Simulation summary

## Cu9Zn2Ge (P4/mmm)
r2SCAN results
energy above hull: 10 meV/atom
cohesive energy: 3.53 eV/atom
states at Fermi level: 0.25 per eV per atom
unenhanced Sommerfeld coefficient: 7.1 mJ/(mol K²)
density: 8.90 g/cm³

## MnZn3 (I4/mmm)
r2SCAN results
energy above hull: 20 meV/atom
cohesive energy: 1.99 eV/atom
states at Fermi level: 0.40 per eV per atom
unenhanced Sommerfeld coefficient: 3.76 mJ/(mol K²)
density: 7.48 g/cm³

## Mn2Rh3Ge (Cmmm)
r2SCAN results
energy above hull: 21 meV/atom
cohesive energy: 5.00 eV/atom
states at Fermi level: 0.22 per eV per atom
unenhanced Sommerfeld coefficient: 3.18 mJ/(mol K²)
density: 9.77 g/cm³

## Zr3TcZn2 (P4/mmm)
r2SCAN results
energy above hull: 0.0 meV/atom
cohesive energy: 4.77 eV/atom
states at Fermi level: 0.55 per eV per atom
unenhanced Sommerfeld coefficient: 7.74 mJ/(mol K²)
density: 7.64 g/cm³

## CuAgZn5 (P4/mmm)
r2SCAN results
energy above hull: 74 meV/atom
cohesive energy: 2.02 eV/atom
states at Fermi level: 0.27 per eV per atom
unenhanced Sommerfeld coefficient: 4.48 mJ/(mol K²)
density: 7.88 g/cm³

## YMg2Sn2 (P4/mmm)
r2SCAN results
energy above hull: 146 meV/atom
cohesive energy: 3.17 eV/atom
states at Fermi level: 0.35 per eV per atom
unenhanced Sommerfeld coefficient: 4.15 mJ/(mol K²)
density: 4.93 g/cm³
formation energy with spin-orbit coupling: -0.358 eV/atom

## SrPd3Sn2 (P6/mmm)
r2SCAN results
energy above hull: 41 meV/atom
cohesive energy: 4.10 eV/atom
states at Fermi level: 0.49 per eV per atom
unenhanced Sommerfeld coefficient: 6.96 mJ/(mol K²)
density: 8.27 g/cm³
formation energy with spin-orbit coupling: -0.662 eV/atom

## Rb4LiPa3Te8 (R-3m)
r2SCAN+rVV10 results
energy above hull: 29 meV/atom
cohesive energy: 4.04 eV/atom
states at Fermi level: 0.45 per eV per atom
unenhanced Sommerfeld coefficient: 17.0 mJ/(mol K²)
density: 5.74 g/cm³
formation energy with spin-orbit coupling: -1.185 eV/atom

## La2Co2Zn15 (R-3m)
r2SCAN results
energy above hull: 52 meV/atom
cohesive energy: 2.30 eV/atom
states at Fermi level: 0.35 per eV per atom
unenhanced Sommerfeld coefficient: 15.8 mJ/(mol K²)
density: 7.56 g/cm³

## LaCuGa4 (Cmcm)
r2SCAN results
energy above hull: 81 meV/atom
cohesive energy: 3.65 eV/atom
states at Fermi level: 0.33 per eV per atom
unenhanced Sommerfeld coefficient: 4.68 mJ/(mol K²)
density: 7.09 g/cm³

## Ti3Cu2Ga (P4/mmm)
r2SCAN results
energy above hull: 72 meV/atom
cohesive energy: 4.34 eV/atom
states at Fermi level: 0.60 per eV per atom
unenhanced Sommerfeld coefficient: 8.46 mJ/(mol K²)
density: 6.41 g/cm³

## Na3Mn3CrSe8 (R-3m)
r2SCAN results
energy above hull: 9 meV/atom
cohesive energy: 3.40 eV/atom
states at Fermi level: 0.32 per eV per atom
unenhanced Sommerfeld coefficient: 11.1 mJ/(mol K²)
density: 4.58 g/cm³

## NbW2Ir3 (P4/mmm)
r2SCAN results
energy above hull: 62 meV/atom
cohesive energy: 7.69 eV/atom
states at Fermi level: 0.53 per eV per atom
unenhanced Sommerfeld coefficient: 7.50 mJ/(mol K²)
density: 18.89 g/cm³
formation energy with spin-orbit coupling: -0.387 eV/atom

## ScMgNiRu (F-43m)
r2SCAN results
energy above hull: 102 meV/atom
cohesive energy: 4.45 eV/atom
states at Fermi level: 0.57 per eV per atom
unenhanced Sommerfeld coefficient: 5.36 mJ/(mol K²)
density: 6.31 g/cm³

## Rb2NaZnAs2 (Ibam)
r2SCAN+rVV10 results
energy above hull: 76 meV/atom
cohesive energy: 2.25 eV/atom
states at Fermi level: 0.47 per eV per atom
unenhanced Sommerfeld coefficient: 6.60 mJ/(mol K²)
density: 3.96 g/cm³

## MgRuCuSn (F-43m)
r2SCAN results
energy above hull: 122 meV/atom
cohesive energy: 3.84 eV/atom
states at Fermi level: 0.47 per eV per atom
unenhanced Sommerfeld coefficient: 4.40 mJ/(mol K²)
density: 8.19 g/cm³
formation energy with spin-orbit coupling: -0.044 eV/atom

## Cr2O3F (Imma)
r2SCAN+U results
energy above hull: 29 meV/atom
states at Fermi level: 0.29 per eV per atom
unenhanced Sommerfeld coefficient: 4.08 mJ/(mol K²)
density: 4.73 g/cm³

## NiRhZn2 (Fm-3m)
r2SCAN results
energy above hull: 0.0 meV/atom
cohesive energy: 3.63 eV/atom
states at Fermi level: 0.37 per eV per atom
unenhanced Sommerfeld coefficient: 3.48 mJ/(mol K²)
density: 9.72 g/cm³

## BaPd2In2 (C2/m)
r2SCAN results
energy above hull: 25 meV/atom
cohesive energy: 3.68 eV/atom
states at Fermi level: 0.49 per eV per atom
unenhanced Sommerfeld coefficient: 5.75 mJ/(mol K²)
density: 7.62 g/cm³

## Sc2ZrGa (P4/mmm)
r2SCAN results
energy above hull: 75 meV/atom
cohesive energy: 4.48 eV/atom
states at Fermi level: 0.84 per eV per atom
unenhanced Sommerfeld coefficient: 7.88 mJ/(mol K²)
density: 4.88 g/cm³

## Mg2Zr4Ti (Cmmm)
r2SCAN results
energy above hull: 95 meV/atom
cohesive energy: 4.33 eV/atom
states at Fermi level: 0.86 per eV per atom
unenhanced Sommerfeld coefficient: 14.14 mJ/(mol K²)
density: 4.78 g/cm³

## HfCu6Al6 (Immm)
r2SCAN results
energy above hull: 0.0 meV/atom
cohesive energy: 4.28 eV/atom
states at Fermi level: 0.30 per eV per atom
unenhanced Sommerfeld coefficient: 9.1 mJ/(mol K²)
density: 6.71 g/cm³
formation energy with spin-orbit coupling: -0.339 eV/atom

## Y8As3NSe4 (R-3m)
r2SCAN results
energy above hull: 73 meV/atom
cohesive energy: 5.44 eV/atom
states at Fermi level: 0.34 per eV per atom
unenhanced Sommerfeld coefficient: 12.8 mJ/(mol K²)
density: 5.69 g/cm³

## Pd2NbAl (P4/mmm)
r2SCAN results
energy above hull: 13 meV/atom
cohesive energy: 5.18 eV/atom
states at Fermi level: 0.58 per eV per atom
unenhanced Sommerfeld coefficient: 5.48 mJ/(mol K²)
density: 9.15 g/cm³

## Nd2Re3B6 (C2/c)
r2SCAN results
remark: 4f levels left out
energy above hull: 0.0 meV/atom
states at Fermi level: 0.39 per eV per atom
unenhanced Sommerfeld coefficient: 10.0 mJ/(mol K²)
density: 11.06 g/cm³
formation energy with spin-orbit coupling: -0.487 eV/atom

## Ti6ZnC (R-3)
r2SCAN results
energy above hull: 100 meV/atom
cohesive energy: 4.91 eV/atom
states at Fermi level: 0.86 per eV per atom
unenhanced Sommerfeld coefficient: 16.24 mJ/(mol K²)
density: 4.87 g/cm³

## MoCrNiRu (Pmmm)
r2SCAN results
energy above hull: 109 meV/atom
cohesive energy: 4.94 eV/atom
states at Fermi level: 0.61 per eV per atom
unenhanced Sommerfeld coefficient: 5.72 mJ/(mol K²)
density: 9.89 g/cm³

## Ca6MgGa2 (Immm)
r2SCAN results
energy above hull: 33 meV/atom
cohesive energy: 2.48 eV/atom
states at Fermi level: 0.58 per eV per atom
unenhanced Sommerfeld coefficient: 12.24 mJ/(mol K²)
density: 2.27 g/cm³

## Nb5Zn (P4/mmm)
r2SCAN results
energy above hull: 31 meV/atom
cohesive energy: 5.64 eV/atom
states at Fermi level: 0.95 per eV per atom
unenhanced Sommerfeld coefficient: 13.44 mJ/(mol K²)
density: 8.47 g/cm³

## BaIn(AsO4)2 (C2/m)
r2SCAN results
energy above hull: 117 meV/atom
cohesive energy: 4.48 eV/atom
states at Fermi level: 0.36 per eV per atom
unenhanced Sommerfeld coefficient: 10.3 mJ/(mol K²)
density: 4.68 g/cm³

## TiSbS2 (R-3m)
r2SCAN results
energy above hull: 100 meV/atom
cohesive energy: 4.31 eV/atom
states at Fermi level: 0.49 per eV per atom
unenhanced Sommerfeld coefficient: 4.64 mJ/(mol K²)
density: 4.63 g/cm³
formation energy with spin-orbit coupling: -1.024 eV/atom

## Zr2NiBi (P21/m)
r2SCAN results
energy above hull: 81 meV/atom
cohesive energy: 4.99 eV/atom
states at Fermi level: 0.66 per eV per atom
unenhanced Sommerfeld coefficient: 6.28 mJ/(mol K²)
density: 8.96 g/cm³
formation energy with spin-orbit coupling: -0.388 eV/atom